Computed values

Q: What does PBEsol give for La4Bi3Te (Pmmm, orthorhombic)?
A: The volume of the unit cell (Z = 1) is 276.8 Å³ and the volume per atom is 34.60 Å³.

Q: What does r2SCAN+rVV10 give for SnReCl8 (Immm, orthorhombic)?
A: The volume of the unit cell is 500.6 Å³ and the number of atoms in the cell is 20.

Task: estimate the r2SCAN+U result for CeIn3Cl6 (P21/c).
Answer: volume of the unit cell (20 atoms) 653.4 Å³

Task: estimate the r2SCAN+U+rVV10 result for MnTcO3 (R-3, rhombohedral).
Answer: volume of the unit cell (hexagonal axes) 336.0 Å³ and number of formula units Z 6

Task: estimate the r²SCAN result for MgAu2Ga (P6_3/mmc, hexagonal).
Answer: volume of the unit cell (Z = 2) 144.5 Å³

Task: estimate the LDA result for HfTiI8 (P2).
Answer: volume of the unit cell (10 atoms) 356.8 Å³

Task: estimate the r²SCAN result for BiOS (Cmce, orthorhombic).
Answer: volume of the unit cell (24 atoms) 439.9 Å³

Q: What does PBE give for BiSc6AlN8 (Pmm2, orthorhombic)?
A: The volume of the unit cell (Z = 1) is 190.2 Å³.

Q: What does r²SCAN give for Rb2CaP2O6 (R-3m, rhombohedral)?
A: The volume of the unit cell (hexagonal axes) is 513.5 Å³, the number of atoms in the cell is 33 and the volume per atom is 15.56 Å³.

Task: estimate the PBE result for Mg2ErMn6Ni3 (P-1).
Answer: volume of the unit cell (Z = 1) 174.5 Å³

Task: estimate the r²SCAN result for Al2In3N5 (Imm2, orthorhombic).
Answer: volume of the unit cell 266.1 Å³ and number of formula units Z 2

Q: What does GFN1-xTB (tight binding) give for In5SbAs4 (Cm, monoclinic)?
A: The volume of the unit cell is 586.1 Å³ and the number of atoms in the cell is 20.

Task: estimate the r2SCAN+U result for PbNi2V2O8 (R-3, rhombohedral).
Answer: volume of the unit cell (hexagonal axes) 468.8 Å³, number of atoms in the cell 39 and volume per atom 12.02 Å³

Q: What does SevenNet-l3i5 (machine-learned potential) give for MgCu2-type ScNi2?
A: The volume of the unit cell is 328.2 Å³, the number of formula units Z is 8 and the volume per atom is 13.68 Å³.

Q: What does HSE06+D3 give for BaAl4Se7 (Pc, monoclinic)?
A: The volume of the unit cell (24 atoms) is 601.4 Å³.

Q: What does r²SCAN give for SrAlZn2Si2 (P-3m1, trigonal)?
A: The volume of the unit cell is 115.0 Å³, the number of formula units Z is 1 and the volume per atom is 19.16 Å³.

Task: estimate the PBEsol result for Ta2VC3 (P-3m1, trigonal).
Answer: volume of the unit cell (Z = 1) 61.65 Å³

Task: estimate the r2SCAN+SOC result for TaW2Mo5 (I4/mmm, tetragonal).
Answer: volume of the unit cell (16 atoms) 255.0 Å³

Task: estimate the r2SCANh result for Zn5Ti4Ta2O18 (R-3, rhombohedral).
Answer: volume of the unit cell (hexagonal axes) 923.1 Å³ and number of atoms in the cell 87

Q: What does PBEsol give for MgZn2O3 (I-4m2, tetragonal)?
A: The volume of the unit cell is 141.7 Å³, the number of atoms in the cell is 12 and the volume per atom is 11.81 Å³.

Q: What does PET-OMAD-S+D3(BJ) (machine-learned potential) give for AsPI6 (R3, rhombohedral)?
A: The volume of the unit cell (hexagonal axes) is 764.0 Å³ and the number of formula units Z is 3.

Task: estimate the PET-OMAD-S (machine-learned potential) result for Ti5Te4 (I4/m).
Answer: volume of the unit cell (18 atoms) 373.3 Å³ and volume per atom 20.74 Å³

Task: estimate the r2SCAN+rVV10 result for Zn35SnTe36 (P3m1, trigonal).
Answer: volume of the unit cell 2051 Å³ and number of atoms in the cell 72

Task: estimate the rVV10 result for Ge2Sc2O5 (P-3m1, trigonal).
Answer: volume of the unit cell (9 atoms) 120.0 Å³

Task: estimate the PET-OMAD-S (machine-learned potential) result for In3AlP3Sb (R3m).
Answer: volume of the unit cell (hexagonal axes, 24 atoms) 626.2 Å³

Q: What does LDA give for trigonal BaSi2 (P-3m1, trigonal)?
A: The volume of the unit cell (Z = 1) is 72.04 Å³.

Task: estimate the PET-OMAD-S (machine-learned potential) result for AuCdSb (F-43m, cubic).
Answer: volume of the unit cell 281.4 Å³, number of formula units Z 4 and volume per atom 23.45 Å³

Q: What does PET-OMat-S (machine-learned potential) give for EuGe2-type SrGe2?
A: The volume of the unit cell is 77.98 Å³ and the number of formula units Z is 1.

Q: What does LDA give for ZrNiCuAl (F-43m)?
A: The volume of the unit cell is 222.5 Å³, the number of atoms in the cell is 16 and the volume per atom is 13.91 Å³.

Task: estimate the rev-vdW-DF2 result for PtN6H12O4 (C2/m, monoclinic) (remark: doubtful: the cells may be in different spin or electronic states, so their differences needn't come from the stated change).
Answer: volume of the unit cell (Z = 2) 330.5 Å³

Q: What does SevenNet-l3i5 (machine-learned potential) give for CdZn4O5 (Immm, orthorhombic)?
A: The volume of the unit cell is 218.8 Å³ and the number of atoms in the cell is 20.

Task: estimate the r²SCAN result for LaPdInGa2 (Imm2, orthorhombic).
Answer: volume of the unit cell (10 atoms) 216.6 Å³ and volume per atom 21.66 Å³